Simulation summary

At the r2SCAN meta-GGA level, InAl3Sb4 (No. 215) shows a conventional cell volume (8 atoms) of 246.8 Å³.
According to r2SCAN+rVV10, Na2SeO4 (No. 70) has a conventional cell volume of 1493 Å³, a number of atoms in the cell of 112 and a volume per atom of 13.33 Å³.
At the HSE06 hybrid DFT level, Au4La (No. 139) shows a unit cell volume (Z = 2) of 218.0 Å³.
According to DFT (PBE), NbCrPbCaO6 (No. 216) has a unit cell volume of 495.9 Å³ and a number of atoms in the cell of 40.
At the DFT (PBE) level, Co17Sc2 (No. 166) shows a conventional cell volume (hexagonal axes) of 696.0 Å³, a number of atoms in the cell of 57 and a volume per atom of 12.21 Å³.
According to r2SCAN meta-GGA, Sc3Co4Ag (Im-3m) has a unit-cell volume of 241.0 Å³ and a number of atoms in the cell of 16.
At the DFT (PBEsol) level, TcZr2 (No. 139) shows a cell volume (Z = 2) of 112.6 Å³ and a volume per atom of 18.76 Å³.
At the DFT-LDA level, VNbC (P2/m) shows a volume of the conventional unit cell (6 atoms) of 71.86 Å³ and a volume per atom of 11.98 Å³.
According to HSEsol, Ge3Se (No. 63) has a unit cell volume of 314.9 Å³, a number of atoms in the cell of 16 and a volume per atom of 19.68 Å³.
At the DFT (PBEsol) level, ZnSrAsF (No. 129) shows a unit-cell volume (Z = 2) of 149.0 Å³.
According to rVV10, Zr2HfS2Te2Se2 (No. 8) has a unit cell volume (18 atoms) of 486.1 Å³ and a volume per atom of 27.01 Å³.
According to r2SCAN-L, Pb4S3Te (No. 65) has a volume of the unit cell (16 atoms) of 460.4 Å³ and a volume per atom of 28.78 Å³.
According to r2SCAN meta-GGA, TcK5O4F2 (No. 38) has a unit cell volume (24 atoms) of 469.0 Å³.
At the r2SCAN meta-GGA level, In9Ti5Ge6 (No. 4) shows a unit cell volume (Z = 2) of 869.2 Å³ and a volume per atom of 21.73 Å³.
According to r2SCAN meta-GGA, InMg2C (No. 11) has a cell volume V (Z = 16) of 1291 Å³.
At the r2SCAN+D3(BJ) level, HgAlSI (P3m1) shows a unit cell volume of 116.8 Å³, a number of formula units Z of 1 and a volume per atom of 29.20 Å³.